Calculated properties

| crystal | space group | functional | computed band gap [eV] |
|---|---|---|---|
| orthorhombic Co6Fe5Ge | No. 71 | HSE | 0.00 |
| orthorhombic HfIn2Zr | No. 65 | r²SCAN | 0.00 |